formula & symmetry & method & remark & result & measured \\
\hline
ZrS2 & R-3m & r2SCAN and r2SCAN+rVV10 & - & electronic contribution to the dielectric constant 7.78; ε$_{ion}$ 22.4; n 2.79; birefringence 0.899; below-bandgap Fresnel reflectance 0.223; electronic polarizability volume 11.6 Å³ per formula unit & ZrS2 (P-3m1): electronic permittivity 9.23 (in the basal plane, infrared reflectivity), refractive index 1.74 (at 589 nm, least principal value) \\
BaAg2GeF8 & P2/m & DFT (r2SCAN) & - & electronic contribution to the dielectric constant 2.46; ε$_{ion}$ 5.78; n 1.57; birefringence 0.025; below-bandgap Fresnel reflectance 0.049; electronic polarizability volume 14.4 Å³ per formula unit & - \\
V$_2$Gd$_2$O$_7$ & Fd-3m, cubic & hybrid DFT (HSE06) & - & electronic contribution to the dielectric constant 5.63; n 2.37; birefringence 0.000; below-bandgap Fresnel reflectance 0.166; electronic polarizability volume 18.6 Å³ per formula unit & - \\
alpha-Li$_3$N & - & DFT (r2SCAN) & has imaginary modes & electronic contribution to the dielectric constant 5.12; ε$_{ion}$ 4.73; n 2.26; birefringence 0.055; below-bandgap Fresnel reflectance 0.150; electronic polarizability volume 6.01 Å³ per formula unit & refractive index 2.12 (at 589 nm) \\
Rb$_2$S$_2$O$_3$·H$_2$O & C2/m, monoclinic & DFT (r2SCAN) & has imaginary modes & electronic contribution to the dielectric constant 2.60; n 1.61; birefringence 0.086; below-bandgap Fresnel reflectance 0.055; electronic polarizability volume 13.7 Å³ per formula unit; wavenumber of the highest-lying longitudinal polar phonon 3780 1/cm & - \\
Sn$_2$Nd$_2$O$_7$ & Fd-3m, cubic & r2SCANh & - & electronic contribution to the dielectric constant 3.96; minimum optical phonon frequency at q = 0 64 1/cm; highest Γ-point phonon frequency including LO–TO splitting 725 1/cm & - \\
BiAgSrF$_6$ & P4$_2$nm, tetragonal & hybrid DFT (HSE06) & - & electronic contribution to the dielectric constant 2.37; n 1.54; birefringence 0.047; below-bandgap Fresnel reflectance 0.045; electronic polarizability volume 12.5 Å³ per formula unit & - \\
Sc$_2$S$_3$O$_9$ & P6$_3$/m, hexagonal & DFT (r2SCAN) & - & electronic contribution to the dielectric constant 2.97; ε$_{ion}$ 4.64; n 1.72; birefringence 0.085; below-bandgap Fresnel reflectance 0.070; electronic polarizability volume 20.2 Å³ per formula unit & - \\
WLuO$_4$ & I4$_1$/a, tetragonal & hybrid DFT (HSE06) & - & electronic contribution to the dielectric constant 4.55; n 2.13; birefringence 0.014; below-bandgap Fresnel reflectance 0.131; electronic polarizability volume 9.30 Å³ per formula unit & - \\
Al$_2$MnTeO$_8$ & Cmmm, orthorhombic & r2SCAN+U and HSE06 & - & electronic contribution to the dielectric constant 4.45; ε$_{ion}$ 8.10; n 2.11; birefringence 0.307; below-bandgap Fresnel reflectance 0.127; electronic polarizability volume 14.7 Å³ per formula unit & - \\
FeRb$_2$F$_5$ & Pnma, orthorhombic & r2SCAN+U and HSE06 & - & electronic contribution to the dielectric constant 2.22; ε$_{ion}$ 4.73; n 1.49; birefringence 0.015; below-bandgap Fresnel reflectance 0.039; electronic polarizability volume 9.04 Å³ per formula unit & - \\
Al$_2$O$_3$ & Pnnm, orthorhombic & DFT (r2SCAN) & - & electronic contribution to the dielectric constant 2.85; minimum optical phonon frequency at q = 0 106 1/cm; highest Γ-point phonon frequency including LO–TO splitting 977 1/cm & Al2O3 (phase not stated): electronic permittivity 3.1 \\
Ca$_3$SeS$_2$ & Immm, orthorhombic & hybrid DFT (HSE06) & - & electronic contribution to the dielectric constant 4.62; n 2.15; birefringence 0.002; below-bandgap Fresnel reflectance 0.133; electronic polarizability volume 18.9 Å³ per formula unit & - \\
V$_3$Rb$_2$O$_8$ & P4bm, tetragonal & r2SCAN+U and HSE06 & - & electronic contribution to the dielectric constant 3.10; ε$_{ion}$ 4.34; n 1.76; birefringence 0.198; below-bandgap Fresnel reflectance 0.076; electronic polarizability volume 21.9 Å³ per formula unit & - \\
La$_3$ONSe$_2$ & C2/m, monoclinic & hybrid DFT (HSE06) & - & electronic contribution to the dielectric constant 5.79; n 2.41; birefringence 0.076; below-bandgap Fresnel reflectance 0.170; electronic polarizability volume 24.9 Å³ per formula unit & - \\
SrVO$_5$P & C2/c, monoclinic & r2SCAN+U and HSE06 & - & electronic contribution to the dielectric constant 3.73; ε$_{ion}$ 10.3; n 1.93; birefringence 0.487; below-bandgap Fresnel reflectance 0.101; electronic polarizability volume 11.1 Å³ per formula unit & - \\